First-principles data

crystal  symmetry  system  experimental value  method  remark  surface electron affinity [eV]
orthorhombic SnO (tin monoxide)  Cmce, orthorhombic  (001) face, terminated by Sn over O, from the bulk band edges  SnO (P4/nmm): surface electron affinity = 3.8 eV (printed film about 4 nm thick, UPS)  r2SCAN+rVV10  -  3.5
monoclinic Na(H3PO4)(H2PO4) (hemisodium phosphate)  P21/c, monoclinic  (100) face, terminated by Na over O, from the bulk band edges  -  r²SCAN  -  1.3
huntite-type neodymium ferroborate  -  (10-11) face, terminated by O over O and Fe, from the bulk band edges  -  HSE06  4f levels left out  4.5
MgCdSSe  Cm  (010) surface, 4.2 Å film  -  r2SCAN+D4  -  3.3
rhombohedral ordered In0.6Ga0.4As0.8Sb0.2  R3m, rhombohedral  (11-20) face, d_slab = 4.2 Å  -  HSE06  -  3.5
BaCoO2  P3121  (10-10) surface, ending in half a plane of CoO over Ba, from the bulk band edges  -  r2SCAN+U  -  1.1
monoclinic La2O2(O2)  C2/m, monoclinic  (11-1) face, terminated by O over O and La, from the bulk band edges  -  HSE06  -  0.9
monoclinic Bi2SbGaTe6  Pm, monoclinic  isolated sheet, 1 ML  -  r2SCAN+rVV10  -  4.9
monoclinic ordered In0.25Al0.75N  Cm, monoclinic  (001) face, terminated by In over N, from the bulk band edges  -  HSE06  -  1.3
C14H12CdN8S2  P-1  (001) surface, ending in S over C, from the bulk band edges  -  HSE06  -  4.5
Tl2Pb(SeO4)2  R-3m  (11-20) surface, ending in 2 O over Tl2PbSe2O4, from the bulk band edges  -  HSE06  -  2.8
monoclinic ordered Hg0.5Zn0.5S  Cm, monoclinic  (30-1) face, terminated by Hg2Zn2S3 over S, from the bulk band edges  -  r²SCAN  -  5.1